First-principles data

r2SCAN+U gives tetragonal CrGeRuO6 (space group P42nm, tetragonal) a total magnetic moment per formula unit of 0.00 μB.

r²SCAN gives monoclinic V-Pd-Pt compound VPd2Pt8 (space group C2/m, monoclinic) a total magnetic moment per formula unit of 0.03 μB.

PBE+U predicts that orthorhombic Sr2LaNiO5 (strontium lanthanum nickel oxide) (space group Cmc21, orthorhombic) has a total magnetic moment per formula unit of 0.00 μB.

r²SCAN predicts that orthorhombic Cd-Co compound Cd4Co (space group Ibam, orthorhombic) (remark: another spin order may be lower) has a total magnetic moment per formula unit of 1.44 μB.

r2SCAN+rVV10 gives trigonal AlHoTeO6 (space group P312, trigonal) (remark: 4f moments left out) a total magnetic moment per formula unit of 0.00 μB.

r²SCAN predicts that Hf5Si4 (space group P41212) has a total magnetic moment per formula unit of 0.00 μB.

r²SCAN predicts that cubic Pd-In-Sn compound PdInSn (space group F-43m, cubic) has a total magnetic moment per formula unit of 0.00 μB.

GGA-PBEsol predicts that monoclinic Fe-Ir compound Fe5Ir (space group C2/m, monoclinic) (remark: another spin order may be lower) has a total magnetic moment per formula unit of 12.72 μB.

r2SCAN+U gives tetragonal CoBa2SbO6 (space group I4/mmm, tetragonal) a total magnetic moment per formula unit of 0.00 μB.

r²SCAN gives VNiAs2 (space group Pnma) a total magnetic moment per formula unit of 0.00 μB.

r2SCAN+rVV10 predicts that CoSb2Te5 (space group P3) has a total magnetic moment per formula unit of 0.00 μB.

r²SCAN gives monoclinic Nb4RuBa3LiO15 (space group Cm, monoclinic) a total magnetic moment per formula unit of 0.00 μB.

PBEsol+U gives rhombohedral GdYP2 (gadolinium yttrium phosphide) (space group R-3m, rhombohedral) a total magnetic moment per formula unit of 7.0 μB.

r²SCAN predicts that Bi4Ta2O11 (space group P-1) has a total magnetic moment per formula unit of 0.00 μB.

GGA-PBE predicts that CsTbS2 (space group R-3m) (remark: 4f moments left out) has a total magnetic moment per formula unit of 0.00 μB.

HSE predicts that trigonal ZnAl3TiN5 (zinc aluminum titanium nitride) (space group P3m1, trigonal) has a total magnetic moment per formula unit of 0.00 μB.

PBE+U predicts that trigonal Li2MgV3O8 (lithium magnesium vanadium oxide) (space group P31c, trigonal) (remark: another spin order may be lower) has a total magnetic moment per formula unit of 3.00 μB.

GGA-PBEsol predicts that cubic U-Co-In compound UCo4In (space group F-43m, cubic) (remark: doubtful) has a total magnetic moment per formula unit of 0.47 μB.

rev-vdW-DF2+SOC predicts that tetragonal MnFe3S4 (manganese iron sulfide) (space group P-42m, tetragonal) (remark: another spin order may be lower) has a total magnetic moment per formula unit of 1.02 μB.

r²SCAN predicts that orthorhombic Ta-Mo-Ni compound Ta10Mo2Ni3 (space group Cmmm, orthorhombic) has a total magnetic moment per formula unit of 0.00 μB.

r2SCAN+rVV10 predicts that Li2CdCl4 (space group Fd-3m) has a total magnetic moment per formula unit of 0.00 μB.

rev-vdW-DF2 gives Ca3La3Bi2Te4 (space group P-3m1) a total magnetic moment per formula unit of 0.00 μB.

r²SCAN predicts that tetragonal Zn2Ba5ON4 (space group I4/mmm, tetragonal) has a total magnetic moment per formula unit of 0.00 μB.

r²SCAN predicts that orthorhombic Cd2K2BP3 (space group Cmcm, orthorhombic) has a total magnetic moment per formula unit of 0.00 μB.

r2SCAN+rVV10 predicts that monoclinic HfAg2I2Cl4 (space group P2/c, monoclinic) has a total magnetic moment per formula unit of 0.00 μB.

r²SCAN gives tetragonal Fe-Co-Pt-Ni compound Fe3CoPtNi (space group P4mm, tetragonal) (remark: another spin order may be lower) a total magnetic moment per formula unit of 11.94 μB.

HSE gives zinc-blende carborundum a total magnetic moment per formula unit of 0.00 μB.

r²SCAN predicts that monoclinic Cu2NiO3 (copper nickel oxide) (space group C2/m, monoclinic) has a total magnetic moment per formula unit of 0.00 μB.

GGA-PBE predicts that cubic U4Re7Si6 (uranium rhenium silicide) (space group Im-3m, cubic) has a total magnetic moment per formula unit of 1.05 μB.

r2SCAN+rVV10 predicts that tetragonal K2BaTa2O7 (potassium barium tantalum oxide) (space group I4/mmm, tetragonal) has a total magnetic moment per formula unit of 0.00 μB.

r²SCAN predicts that hexagonal Ba-Hg compound BaHg3 (space group P63/mmc, hexagonal) has a total magnetic moment per formula unit of 0.00 μB.

GGA-PBEsol predicts that tetragonal Fe-Pt-Ni compound Fe2Pt3Ni (space group P4/mmm, tetragonal) has a total magnetic moment per formula unit of 7.13 μB.